## Pb2ZnGe2O7 (P-421m), at 3 GPa
r2SCAN meta-GGA results
onset of strong absorption (10 per μm): 4.188 eV
reflectance at 589 nm: 12.77 %
refractive index at 589 nm: 2.112
extinction coefficient at 589 nm: 0.000
refractive index at 193 nm: 1.935
extinction coefficient at 193 nm: 1.211

## Ba2ScBiZr2O9 (Cmmm)
r2SCAN meta-GGA results
onset of strong absorption (10 per μm): 3.005 eV
reflectance at 589 nm: 18.79 %
refractive index at 589 nm: 2.530
extinction coefficient at 589 nm: 0.000
refractive index at 193 nm: 2.223
extinction coefficient at 193 nm: 1.239

## MgCd2HgS4 (I-42m), -0.8% [100] uniaxial strain
revTPSS results
onset of strong absorption (10 per μm): 2.755 eV
reflectance at 589 nm: 20.77 %
refractive index at 589 nm: 2.647
extinction coefficient at 589 nm: 0.251
refractive index at 193 nm: 2.176
extinction coefficient at 193 nm: 1.583

## YSbCu2Te4 (P2/m)
r2SCAN meta-GGA results
onset of strong absorption (10 per μm): 1.742 eV
reflectance at 589 nm: 50.02 %
refractive index at 589 nm: 5.137
extinction coefficient at 589 nm: 1.857
refractive index at 193 nm: 1.389
extinction coefficient at 193 nm: 1.901

## Hf2TeSH2Br2 (Pm)
HSE06+D3 results
onset of strong absorption (10 per μm): 2.723 eV
reflectance at 589 nm: 23.47 %
refractive index at 589 nm: 2.880
extinction coefficient at 589 nm: 0.000
refractive index at 193 nm: 2.358
extinction coefficient at 193 nm: 1.724

## Ba3As2S8 (P-3m1), +0.75% (0001) biaxial strain
r2SCAN meta-GGA results
onset of strong absorption (10 per μm): 3.396 eV
reflectance at 589 nm: 18.88 %
refractive index at 589 nm: 2.536
extinction coefficient at 589 nm: 0.035
refractive index at 193 nm: 2.340
extinction coefficient at 193 nm: 1.690

## Na2CAs2 (I4/mmm)
SCAN0 results
onset of strong absorption (10 per μm): 2.232 eV
reflectance at 589 nm: 28.38 %
refractive index at 589 nm: 3.277
extinction coefficient at 589 nm: 0.096
refractive index at 193 nm: 1.378
extinction coefficient at 193 nm: 0.780

## Mg4SnSeS2Te2 (Pm)
r2SCAN meta-GGA results
onset of strong absorption (10 per μm): 2.232 eV
reflectance at 589 nm: 33.72 %
refractive index at 589 nm: 3.757
extinction coefficient at 589 nm: 0.206
refractive index at 193 nm: 2.046
extinction coefficient at 193 nm: 2.166